At the MACE-MPA-0 (machine-learned potential) level, rutile lead(IV) oxide (uniaxial strain ∥ [100]: -0.75%) shows an energy relative to the unstrained structure of 0.144 meV atom⁻¹ and an axial stress under uniaxial loading (tensile positive) of -0.426 GPa.
At the r²SCAN level, tetragonal LiAlGeS₄ in I4̄ shows a volume per atom of 21.5 Å^3/atom.
According to PBEsol, orthorhombic K₂CsI₂Br in Immm has a lowest zone-center optical phonon frequency (negative if imaginary) of 38.11 1/cm, a one-third of the trace of the high-frequency dielectric tensor of 2.863 and a directionally averaged long-wavelength refractive index of 1.692.
According to r²SCAN, W7Mo in Im-3m has a ratio of absorption cross-section to particle volume for a small sphere suspended in water at wavelengths of 400 to 700 nm of 10 μm²/μm³ and a ratio of absorption cross-section to particle volume for a small sphere suspended in water at wavelengths of 700 to 1350 nm of 5.5 μm²/μm³.
At the HSE06 level, orthorhombic WMoRhCu in Pmmm (with the lattice vectors of WMoRhPt) shows a density of states within about 0.2 eV of the Fermi energy of 0.775 states/eV per atom and a ⟨vF⟩ of 4.407 10⁵ m/s.
At the r²SCAN level, orthorhombic PdSiTe in Pca2₁ shows a crystallographic density Dx of 7.173 g/cm^3, an average nearest-neighbor distance of 2.493 angstrom, a lattice constant a of 6.207 angstrom, a lattice parameter b of 6.322 angstrom, a unit cell dimension c of 6.185 angstrom and an average distance from the Te site to its 4 nearest neighbors of 2.716 angstrom.
According to r²SCAN with HSE06 band edges, a S(O) center in cassiterite (stannic oxide) (remark: further charges may be stable) has a luminescence band width at 300 K for capture of an electron by the defect with charge +1 of 0.53 eV.
At the r²SCAN level, hexagonal Ca₃Ge(SO₄)₂(OH)₆·3H₂O in P6₃/mmc shows a number of 3p electrons per sulfur atom in filled states of 1.2, a VBM-referenced center of mass of the occupied S 3p partial DOS of -5.90 eV, a number of 2p electrons per oxygen atom in filled states of 5.0 and a VBM-referenced center of mass of the occupied O 2p partial DOS of -2.77 eV.